| formula | symmetry | case | theory | result |
|---|---|---|---|---|
| Hf3Ga5 | No. 63 | - | DFT-r2SCAN | volumetric mass density 10.69 g/cm3; energy above the lowest-energy combination of other phases 16 meV per atom; cohesive energy per atom 4.71 eV/atom; electronic density of states at the Fermi level N(EF) 0.34 per eV per atom |
| LiAgTe | No. 67 | - | DFT-r2SCAN | hole conductivity effective mass (directional harmonic mean) 0.540 m_0 |
| Rb2ZrSi3O9 | P63/m | - | DFT-r2SCAN | K0 69 GPa |
| PtAl4Ga | No. 123 | - | PET-OMat-S (machine-learned potential) | lowest optical phonon frequency at Γ (imaginary shown as negative) 101.4 cm-1 |
| Sr3Fe2SnO9 | P-3m1 | - | DFT-HSE06 | calculated spin-resolved band gap (one channel) 2.72 eV |
| Ba3Al2HfO8 | P-3m1 | - | DFT-HSE06 | calculated min. direct gap 5.59 eV; calculated Eg (with SOC) 5.50 eV; calculated SOC-corrected minimum direct gap 5.55 eV |
| CaIrCuGe2 | No. 119 | - | DFT-r2SCAN | average Bader volume of Ca 13.4 Å³; average Bader volume of Ir 23.4 Å³; average Bader volume of Cu 14.0 Å³; average Bader volume of Ge 18.9 Å³ |
| LaNi2Ga3 | No. 63 | - | DFT-r2SCAN | ε1 at 633 nm 3.3; imaginary part of the relative permittivity at 633 nm 20 |
| Mo2NiB2 | No. 71 | - | DFT-r2SCAN | Mo 4d orbital occupancy per atom 5.1; band center ε_4d − EF of occupied Mo states -3.52 eV; Ni 3d orbital occupancy per atom 8.7; band center ε_3d − EF of occupied Ni states -2.89 eV; B 2p orbital occupancy per atom 2.6; band center ε_2p − EF of occupied B states -4.85 eV |
| YPd5Ga7 | No. 44 | - | DFT-r2SCAN | principal EFG component Vzz at the Y site -3.41 ×10²¹ V/m²; EFG asymmetry parameter η at the Y site 0.89 |
| luzonite Ga3AlAs4 | P-43m | - | r²SCAN+SOC | intrinsic thermopower at 600 K -625 uV/K; intrinsic thermopower at 900 K -381 uV/K |
| Cs5CuO2Te | No. 123 | neutral Cu-site vacancy, 36-atom simulation cell | DFT-PBEsol | net spin magnetic moment per cell 1 μB; largest single-site spin moment (m_max) 0.115 μB |